LuInGa2O6 (P-3m1) by DFT-PBEsol -> volume of the conventional unit cell 116.4 Å³, number of atoms in the cell 10, volume per atom 11.64 Å³
orthorhombic NbAlPb2O6 (Pmm2) by MACE-MPA-0 (machine-learned potential) -> volume of the conventional unit cell (Z = 1) 130.1 Å³, volume per atom 13.01 Å³
MgZn4Al2 (C2/m) by PET-OMAD-S (machine-learned potential) -> volume of the conventional unit cell (14 atoms) 223.8 Å³
trigonal ZnMgO2 (P-3m1) by SCAN+rVV10 -> volume of the conventional unit cell 112.7 Å³, number of formula units Z 3